First-principles data

Formula & Space group & Theory & Result \\
\hline
Hf$_2$FeCo$_3$ & P6$_3$/mmc & HISS & electronic density of states near the Fermi level (within about 0.4 eV) 0.389 states/eV per atom; spin polarization P close to the Fermi level 19.22 %; max. atomic spin moment m$_s$ 3.227 μB \\
Y$_3$As$_2$P & Fddd & HSE06 & computed band gap 0.0 eV \\
K$_2$ZrSi$_2$O$_7$ & P2$_1$/c & r2SCAN & m$_h$* along b 1.4 m₀; m$_h$* (∥ a) 1.9 m₀; effective hole mass along the ab-plane normal 15 m₀ \\
Ba$_2$Tb$_2$Cu$_2$Ti$_2$O$_{11}$ & P4/mmm & r2SCAN & B/G 1.76; longitudinal sound velocity 6.06 km/s; v$_t$ 3.45 km/s; mean sound speed 3.83 km/s; Debye characteristic temperature 493 K; minimum phonon thermal conductivity 1.3 W m⁻¹ K⁻¹ \\
LiMgAsO$_4$ & I$\bar{4}$ & HSEsol & computed band gap 5.9 eV \\
La$_2$NbIr$_3$Ge$_4$ & P$\bar{4}$m2 & r2SCAN & L* (CIELAB colour) 74; CIE 1976 a* coordinate 0.00; b* value 1; CIE 1976 a,b chroma 1 \\
CsKWSe$_4$ & P2$_1$/m & r2SCAN+rVV10 & abs(C$_Q$) for K 1.76 MHz; highest zero-field quadrupole resonance frequency of the K nuclei 0.941 MHz; W-site V$_{zz}$ 2.67 ×10²¹ V/m²; EFG asymmetry parameter η at the W site 0.91 \\
C$_{16}$H$_{24}$AgKN$_4$O$_{12}$ & I4/m & r2SCAN+rVV10 & shear modulus 6.8 GPa; elastic modulus (E) 18.4 GPa; Poisson's ratio σ 0.35; D$_{calc}$ 1.93 g/cm³; K 20.2 GPa; universal anisotropy index A^U 6.9 \\